First-principles data

| crystal | symmetry | functional | result |
|---|---|---|---|
| tetragonal Y2CoAl4Si2 | I4/mmm, tetragonal | DFT (r2SCAN) | resistivity–mean free path product along the worst axis 102 ×10⁻¹⁶ Ω m² |
| HfZr4Co5 | P4/mmm | DFT (r2SCAN) | resistivity–mean free path product along the worst axis 16.1 ×10⁻¹⁶ Ω m²; current spin polarization 53 % |